DFT results

Au₂AlO₂ (P3̄m1, no. 164) by r2SCAN => volume of the unit cell 61.95 Å³, number of formula units Z 1